Within DFT (r2SCAN), a (100)-oriented ordered W0.25Mo0.75 surface [P4/mmm, no. 123] (terminated by a half-occupied layer of Mo over WMo) is found to have a mean tensile surface stress (τ11 + τ22)/2 of 2.7 N/m.